Simulation summary

* Sc2MoMn6 (I41/amd): r²SCAN volume of the unit cell 568.1 Å³, number of formula units Z 4
* KMgCuS2 (P2/c): PBEsol volume of the unit cell (Z = 2) 230.0 Å³
* K2FeGe2O6 (C2221): PBE+U volume of the unit cell 739.2 Å³, number of formula units Z 4
* Ca4O3 (P-43m): r²SCAN volume of the unit cell (Z = 1) 150.2 Å³, volume per atom 21.46 Å³
* Ba2RhAu (Amm2): r2SCAN+rVV10 volume of the unit cell 240.0 Å³, number of formula units Z 2
* YScO3 (Ibca): r2SCAN+rVV10 volume of the unit cell (80 atoms) 1063 Å³, volume per atom 13.29 Å³
* WCoB (Pnma): PBEsol volume of the unit cell 120.1 Å³, number of formula units Z 4
* CaCo2Ge2 (I4/mmm): HISS volume of the unit cell (Z = 2) 156.7 Å³
* RbLiSnCl6 (P312): OFR2 volume of the unit cell (Z = 1) 260.3 Å³
* Suzuki phase Na6MnCl8: r²SCAN volume of the unit cell (Z = 4) 1391 Å³
* Nb2CSb MAX phase: r²SCAN volume of the unit cell (8 atoms) 127.7 Å³
* V4CuZn (P4/mmm): HSE06 volume of the unit cell (6 atoms) 78.20 Å³, volume per atom 13.03 Å³
* Hf2WSb (P4/mmm): MS1 volume of the unit cell (4 atoms) 77.60 Å³, volume per atom 19.40 Å³
* Pb2CSn (Ama2): r²SCAN volume of the unit cell (Z = 4) 419.6 Å³
* Ni3GaAs3 (Cm): r2SCAN+rVV10 volume of the unit cell 206.5 Å³, number of atoms in the cell 14, volume per atom 14.75 Å³
* CuTa3O8 (P-62m): r²SCAN volume of the unit cell (Z = 1) 133.8 Å³, volume per atom 11.15 Å³
* LuAsO4 (P4/nbm): r²SCAN volume of the unit cell 134.4 Å³, number of atoms in the cell 12, volume per atom 11.20 Å³
* S (R-3): LDA volume of the unit cell (hexagonal axes) 365.5 Å³, number of atoms in the cell 18
* ZrMoS4 (P2/m): rVV10 volume of the unit cell 122.5 Å³, number of formula units Z 1
* Cr8Os (I4/mmm): PET-OMat-S (machine-learned potential) volume of the unit cell (Z = 2) 215.4 Å³
* InGaAlAs3 (P3m1): GFN1-xTB (tight binding) volume of the unit cell 141.9 Å³, number of formula units Z 1
* Si3Sn (I4/mmm): optB88-vdW volume of the unit cell 158.2 Å³, number of formula units Z 2
* NaCaLaCl6 (P3): PBEsol volume of the unit cell 206.3 Å³, number of formula units Z 1
* Na2Pd3Pt3GeSi3 (Pm): r²SCAN volume of the unit cell (24 atoms) 402.7 Å³